We ran r2SCAN+U on Cs4Pu3Si4O17 [P1, #1] and found that its onset of opposite-spin states below the top of the valence band is 0.69 eV and its onset of opposite-spin states above the bottom of the conduction band is 0.71 eV.
When Rb2CrPu3O12 [C2/m] is calculated with r2SCAN+U, the onset of opposite-spin states below the top of the valence band is 0.63 eV and the onset of opposite-spin states above the bottom of the conduction band is 0.50 eV.
When Ta2VF12 [P-1, #2] is calculated with r2SCAN+U+rVV10, the onset of opposite-spin states below the top of the valence band is 5.02 eV and the onset of opposite-spin states above the bottom of the conduction band is 0.02 eV.
We ran r2SCAN+U on LuUF6 [Fm-3m, #225] and found that its onset of opposite-spin states below the top of the valence band is 4.88 eV and its onset of opposite-spin states above the bottom of the conduction band is 0.13 eV.